Simulation summary

orthorhombic HgZnPd2La (F222, orthorhombic) | DFT (PBEsol) | conventional cell volume (20 atoms): 403.4 Å³ | volume per atom: 20.17 Å³
orthorhombic Rh2SrO4 (Pmmn, orthorhombic) | DFT (r2SCAN) | unit cell volume: 374.6 Å³ | number of atoms in the cell: 28 | volume per atom: 13.38 Å³
rhombohedral RhAg2Cl6 (R-3, rhombohedral) | DFT-LDA | cell volume V (hexagonal axes): 550.1 Å³ | number of atoms in the cell: 27
rhombohedral BiSbTeSe2 (R3m, rhombohedral) | optB86b-vdW | unit cell volume (hexagonal axes, 15 atoms): 447.6 Å³